Computed values

crystal	symmetry	theory	remark	result
BaSr₂AlO₄F	I4/mcm, no. 140	DFT (r2SCAN)	-	C11 166 GPa; C12 59.0 GPa; C13 61.1 GPa; C33 206 GPa; C44 66.7 GPa; C66 55.8 GPa
Mg12PtIn3	P4/mmm	DFT (r2SCAN)	-	C11 74.5 GPa; C12 32.8 GPa; C13 42.5 GPa; C33 67.0 GPa; C44 28.5 GPa; C66 30.4 GPa
Ca₂TiMoO₆	P1̄, no. 2	r2SCAN+U	-	C44 100 GPa; C55 84.2 GPa; C66 109 GPa; C14 3.3 GPa; C15 2.8 GPa; C16 8.5 GPa
C₁₀H₆Cd₂O₁₀	C2/c, no. 15	r2SCAN+rVV10	-	C11 126 GPa; C12 35.7 GPa; C13 21.0 GPa; C22 76.9 GPa; C23 16.9 GPa; C33 47.1 GPa
La2RhPt	Amm2	DFT (r2SCAN)	-	C44 18.5 GPa; C55 37.8 GPa; C66 24.3 GPa
NbW₂B₄	Immm, no. 71	DFT (r2SCAN)	-	C11 614 GPa; C12 201 GPa; C13 201 GPa; C22 539 GPa; C23 244 GPa; C33 587 GPa
Na₂BeSiO₄	P2₁/c, no. 14	DFT (r2SCAN)	-	C46 9.6 GPa
Ba₃GaSb	C2/m, no. 12	r2SCAN+rVV10	-	C11 41.6 GPa; C12 13.2 GPa; C13 15.9 GPa; C22 40.0 GPa; C23 14.7 GPa; C33 34.2 GPa
LaFeN₃	P1̄, no. 2	DFT (r2SCAN)	-	C45 5.8 GPa; C46 0.3 GPa; C56 2.6 GPa
SrZrPd₂Sb₂	P3̄m1, no. 164	DFT (r2SCAN)	elastically unstable	C11 136 GPa; C12 73.5 GPa; C13 41.8 GPa; C33 84.3 GPa; C44 21.3 GPa; C14 26.4 GPa
wurtzite-stannite Cu₂MgSiS₄	-	DFT (r2SCAN)	-	C11 125 GPa; C12 62.6 GPa; C13 53.9 GPa; C22 118 GPa; C23 49.2 GPa; C33 147 GPa
La₇Ir₄Pd	Cm, no. 8	DFT (r2SCAN)	-	C44 5.9 GPa; C55 19.1 GPa; C66 24.3 GPa; C15 -5.3 GPa; C25 -1.4 GPa; C35 3.0 GPa
C15H12S4	P21212	r2SCAN+rVV10	-	C44 6.4 GPa; C55 4.2 GPa; C66 5.6 GPa
Sr₂Rh₄PtB₄	Fmmm, no. 69	DFT (r2SCAN)	-	C44 80.7 GPa; C55 92.2 GPa; C66 69.6 GPa
C₁₂H₈CuN₆O₇	C2/c, no. 15	r2SCAN+rVV10	-	C44 6.6 GPa; C55 16.8 GPa; C66 8.0 GPa; C15 -3.6 GPa; C25 -1.4 GPa; C35 -13.3 GPa
Zr3SnN2	P63/mmc	DFT (r2SCAN)	-	C11 315 GPa; C12 101 GPa; C13 119 GPa; C33 295 GPa; C44 110 GPa
MgAl₄S₇	Pmn2₁, no. 31	DFT (r2SCAN)	-	C44 10.5 GPa; C55 19.2 GPa; C66 19.5 GPa
C₁₀H₅FO₃	P1̄, no. 2	r2SCAN+rVV10	-	C24 1.3 GPa; C25 -4.3 GPa; C26 -3.6 GPa; C34 9.5 GPa; C35 8.4 GPa; C36 -2.6 GPa
Na₂MnU₂(C₂O₄)₆·4H₂O	P1̄, no. 2	r2SCAN+U	-	C24 3.0 GPa; C25 -1.0 GPa; C26 -3.4 GPa; C34 0.4 GPa; C35 -3.8 GPa; C36 -6.9 GPa
TiPt₂Zn	Pmmn, no. 59	DFT (r2SCAN)	-	C44 60.5 GPa; C55 48.8 GPa; C66 56.8 GPa
RhPt₉Sn₂	P4/mmm, no. 123	DFT (r2SCAN)	-	C11 293 GPa; C12 201 GPa; C13 197 GPa; C33 284 GPa; C44 68.1 GPa; C66 80.0 GPa
WFe₄Ni	F4̄3m, no. 216	DFT (r2SCAN)	-	C11 254 GPa; C12 104 GPa; C44 129 GPa
VS₃O₉	Cc, no. 9	r2SCAN+U and HSE06	-	C11 57.8 GPa; C12 39.9 GPa; C13 21.2 GPa; C22 72.0 GPa; C23 40.7 GPa; C33 31.4 GPa
Sb₂TeSe₂	R3m, no. 160	r2SCAN+rVV10	-	C11 87.1 GPa; C12 24.2 GPa; C13 19.1 GPa; C33 36.1 GPa; C44 18.1 GPa; C14 -9.1 GPa